Simulation summary

When KNaMn$_{2}$F$_{7}$ (Imma, no. 74) is calculated with PBE+U (remark: another spin order may be lower), the total moment μ$_{tot}$ is 9.00 μB per formula unit.
When LiNb$_{2}$Zn (P4/nmm, no. 129) is calculated with GGA-PBEsol, the total magnetic moment is 0.00 μB per formula unit.